First-principles data

Within AM05, orthorhombic FeNiB<sub>2</sub> in No. 38 (remark: other calculations of this phase find no net moment) is found to have a total magnetic moment of 0.80 μB per formula unit. Hf3TiO8 in I-42m was studied in r²SCANh, where its total magnetic moment equals 0.00 μB per formula unit. NaCl-type AmSb was studied in r²SCAN+rVV10, where its total magnetic moment equals 0.00 μB per formula unit. Within DFT (r2SCAN), tetragonal CrTiN<sub>2</sub> in No. 141 is found to have a total magnetic moment of 2.2 μB per formula unit. AuScTe3 in P-1 was studied in r²SCAN+rVV10, where its total magnetic moment equals 0.00 μB per formula unit. NiMnF4 in I4/mcm was studied in r²SCAN+U, where its total magnetic moment equals 3.0 μB per formula unit. cubic La<sub>2</sub>MnNiO<sub>6</sub> in No. 225 was studied in r²SCAN+rVV10, where its total magnetic moment equals 5.0 μB per formula unit. monoclinic CaY<sub>3</sub>Ti<sub>4</sub>O<sub>12</sub> in No. 6 was studied in DFT (r2SCAN) (remark: the magnetic order is undecided), where its total magnetic moment equals 3.0 μB per formula unit. Within DFT (r2SCAN), Li2Zn3Al in P63/mmc is found to have a total magnetic moment of 0.00 μB per formula unit. hexagonal FeInO3 in P63/mmc was studied in DFT (PBE), where its total magnetic moment equals 0.00 μB per formula unit. monoclinic YCo<sub>3</sub>Ti<sub>2</sub>N<sub>4</sub> in No. 12 was studied in DFT (r2SCAN) (remark: the magnetic order is undecided), where its total magnetic moment equals 4.8 μB per formula unit. Within DFT (PBE), rhombohedral SrNi<sub>12</sub>B<sub>6</sub> in No. 166 is found to have a total magnetic moment of 0.00 μB per formula unit.